Computed values

With r2SCAN, we obtain for Mg₈IrIn₂ [Immm] an elastic stiffness constant C11 of 118 GPa, an elastic stiffness constant C12 of 35.1 GPa, an elastic stiffness constant C13 of 10.5 GPa, an elastic stiffness constant C22 of 69.5 GPa, an elastic stiffness constant C23 of 45.0 GPa and an elastic stiffness constant C33 of 81.1 GPa.
With r2SCAN, we obtain for Cu₃Ag₂Au₂ [C2/m] an elastic stiffness constant C44 of 58.8 GPa, an elastic stiffness constant C55 of 34.4 GPa, an elastic stiffness constant C66 of 40.4 GPa, an elastic stiffness constant C15 of -16.0 GPa, an elastic stiffness constant C25 of -2.6 GPa and an elastic stiffness constant C35 of 14.3 GPa.
With r2SCAN, we obtain for Y₈As₃S₄ [C2/m] an elastic stiffness constant C44 of 41.2 GPa, an elastic stiffness constant C55 of 39.8 GPa, an elastic stiffness constant C66 of 38.0 GPa, an elastic stiffness constant C15 of -0.1 GPa, an elastic stiffness constant C25 of 0.8 GPa and an elastic stiffness constant C35 of 0.2 GPa.
With r²SCAN+rVV10, we obtain for KYTe₂ [R-3m] an elastic stiffness constant C11 of 64.1 GPa, an elastic stiffness constant C12 of 16.9 GPa, an elastic stiffness constant C13 of 19.8 GPa, an elastic stiffness constant C33 of 49.5 GPa, an elastic stiffness constant C44 of 23.0 GPa and an elastic stiffness constant C14 of 9.4 GPa.
Calculations on Mn₆O₅F₇ [Amm2] with r²SCAN+U yield an elastic stiffness constant C44 of 17.7 GPa, an elastic stiffness constant C55 of 69.8 GPa and an elastic stiffness constant C66 of 12.4 GPa.
With r²SCAN+rVV10, we obtain for BaSrMgP₂ [Cmc2₁] an elastic stiffness constant C44 of 26.8 GPa, an elastic stiffness constant C55 of 36.4 GPa and an elastic stiffness constant C66 of 37.8 GPa.
Calculations on Zr₃Fe₂Ga₄ [C2/m] with r2SCAN yield an elastic stiffness constant C46 of 2.8 GPa.
With r2SCAN, we obtain for Hf₂Ni₃Rh₃ [Pmmm] an elastic stiffness constant C11 of 318 GPa, an elastic stiffness constant C12 of 145 GPa, an elastic stiffness constant C13 of 177 GPa, an elastic stiffness constant C22 of 305 GPa, an elastic stiffness constant C23 of 163 GPa and an elastic stiffness constant C33 of 317 GPa.
With r2SCAN, we obtain for BaMg₇Al₅ [Imm2] an elastic stiffness constant C11 of 94.6 GPa, an elastic stiffness constant C12 of 28.2 GPa, an elastic stiffness constant C13 of 25.9 GPa, an elastic stiffness constant C22 of 97.4 GPa, an elastic stiffness constant C23 of 17.3 GPa and an elastic stiffness constant C33 of 103 GPa.
Calculations on Ti₂NbC [C2/m] with r2SCAN yield an elastic stiffness constant C44 of 24.3 GPa, an elastic stiffness constant C55 of 19.4 GPa, an elastic stiffness constant C66 of 103 GPa, an elastic stiffness constant C15 of -0.7 GPa, an elastic stiffness constant C25 of -7.8 GPa and an elastic stiffness constant C35 of 3.4 GPa.
Calculations on BaLaNiNbO₆ [P1] with r²SCAN+U yield an elastic stiffness constant C11 of 237 GPa, an elastic stiffness constant C12 of 86.9 GPa, an elastic stiffness constant C13 of 119 GPa, an elastic stiffness constant C22 of 236 GPa, an elastic stiffness constant C23 of 119 GPa and an elastic stiffness constant C33 of 251 GPa.
With r2SCAN, we obtain for BaMn2Ge2 [I4/mmm] an elastic stiffness constant C11 of 131 GPa, an elastic stiffness constant C12 of 15.9 GPa, an elastic stiffness constant C13 of 34.2 GPa, an elastic stiffness constant C33 of 89.3 GPa, an elastic stiffness constant C44 of 54.4 GPa and an elastic stiffness constant C66 of 40.1 GPa.